Q: What does SevenNet-0 (machine-learned potential) give for NbN [I4<sub>1</sub>md]?
A: The unit cell volume is 88.61 Å³ and the number of atoms in the cell is 8.

Q: What does GGA-PBE give for In<sub>3</sub>PSb<sub>2</sub> [I4/mmm]?
A: The unit cell volume (12 atoms) is 319.1 Å³ and the volume per atom is 26.59 Å³.

Q: What does r²SCAN give for HoAsO4 [I41/amd]?
A: The cell volume is 309.4 Å³ and the number of atoms in the cell is 24.

Q: What does B3LYP give for GdB<sub>6</sub> [Pm-3m]?
A: The unit cell volume (7 atoms) is 69.51 Å³ and the volume per atom is 9.930 Å³.

Task: estimate the PET-OMAD-S+D3(BJ) (machine-learned potential) result for Pd<sub>2</sub>RbCs<sub>3</sub>Te<sub>4</sub> [C2].
Answer: cell volume V 678.3 Å³ and number of atoms in the cell 20

Q: What does r²SCAN give for CoZr<sub>2</sub>Sc [Pnma]?
A: The unit cell volume is 323.2 Å³, the number of formula units Z is 4 and the volume per atom is 20.20 Å³.

Task: estimate the r2SCAN+rVV10 result for C<sub>12</sub>H<sub>16</sub>CaCl<sub>2</sub>N<sub>4</sub>O<sub>4</sub> [C2/c].
Answer: unit cell volume 1611 Å³ and number of atoms in the cell 156

Q: What does r²SCAN give for antiperovskite AlLa<sub>3</sub>N?
A: The conventional cell volume (Z = 1) is 132.4 Å³.

Task: estimate the GGA-PBE result for KLaPt2Sb2 [Pmm2].
Answer: cell volume (6 atoms) 162.5 Å³ and volume per atom 27.09 Å³

Q: What does HSE give for ZrPbBaPoO<sub>6</sub> [C2/c]?
A: The unit cell volume (Z = 4) is 617.2 Å³.

Q: What does MACE-MPA-0 (machine-learned potential) give for CuAg<sub>2</sub>PS<sub>4</sub> [Aem2]?
A: The unit-cell volume is 654.9 Å³ and the number of formula units Z is 4.

Task: estimate the r²SCAN result for Zn<sub>2</sub>AgSr [R3m].
Answer: unit-cell volume (hexagonal axes, Z = 3) 282.8 Å³ and volume per atom 23.57 Å³

Q: What does r²SCAN give for Sc<sub>2</sub>Te<sub>3</sub> [C2/c]?
A: The volume of the unit cell (40 atoms) is 1212 Å³ and the volume per atom is 30.29 Å³.

Task: estimate the GGA-PBEsol result for TaBiCa<sub>2</sub>O<sub>6</sub> [P2<sub>1</sub>/c].
Answer: volume of the unit cell 275.3 Å³, number of atoms in the cell 20 and volume per atom 13.76 Å³

Q: What does GGA-PBE give for InAuTe<sub>2</sub> [R3m]?
A: The volume of the unit cell (hexagonal axes, 12 atoms) is 414.8 Å³.

Q: What does r²SCAN give for In<sub>2</sub>Na<sub>2</sub>S<sub>3</sub>Te [C2]?
A: The unit cell volume is 462.0 Å³ and the number of formula units Z is 2.